Within r2SCAN meta-GGA, SnCuLi2 in Fm-3m is found to have a current spin polarisation (positive for majority spin) of 0.00 %, a lowest Drude plasma frequency in any crystal direction of 7.51 eV, a largest principal value of the plasma frequency tensor of 7.51 eV, a ρ0λ of 9.5 10⁻¹⁶ Ω m², a (ρλ)_min (best transport axis) of 9.5 10⁻¹⁶ Ω m² and a resistivity times electron mean free path along the axis where the product is largest of 9.5 10⁻¹⁶ Ω m².

Within r2SCAN+rVV10, CdHgMg in I4mm is found to have a current spin polarisation (positive for majority spin) of 0.00 %, a √⟨v_F²⟩ of 12.12 10⁵ m/s, a lowest Drude plasma frequency in any crystal direction of 4.81 eV, a ρ0λ of 13.4 10⁻¹⁶ Ω m², a (ρλ)_min (best transport axis) of 11.1 10⁻¹⁶ Ω m² and a resistivity times electron mean free path along the axis where the product is largest of 23.2 10⁻¹⁶ Ω m².

Ir3Ce in R-3m was studied in r2SCAN meta-GGA, where its current spin polarisation (positive for majority spin) equals -12 %, its lowest Drude plasma frequency in any crystal direction equals 2.16 eV, its largest principal value of the plasma frequency tensor equals 2.51 eV, its ρ0λ equals 22.6 10⁻¹⁶ Ω m², its (ρλ)_min (best transport axis) equals 20.2 10⁻¹⁶ Ω m² and its resistivity times electron mean free path along the axis where the product is largest equals 24.1 10⁻¹⁶ Ω m².

Au7Cu4Ge in P4/mmm was studied in r2SCAN meta-GGA, where its current spin polarisation (positive for majority spin) equals 0.00 %, its lowest Drude plasma frequency in any crystal direction equals 6.56 eV, its largest principal value of the plasma frequency tensor equals 6.92 eV, its ρ0λ equals 10.7 10⁻¹⁶ Ω m², its (ρλ)_min (best transport axis) equals 10.3 10⁻¹⁶ Ω m² and its resistivity times electron mean free path along the axis where the product is largest equals 11.6 10⁻¹⁶ Ω m².